DFT results

zircon-type ScAsO4 (I41/amd) by HSE06 hybrid DFT → net moment 0.00 μB/formula unit
SrMnN (No. 129) by r2SCAN meta-GGA → net magnetic moment 0.00 μB per formula unit
RbF·H$_{2}$O (No. 62) by r2SCAN+rVV10 → net magnetic moment per f.u. 0.00 μ_B
BaAl$_{2}$O$_{4}$ (No. 162) by r2SCAN meta-GGA → magnetic moment 0.00 μB per formula unit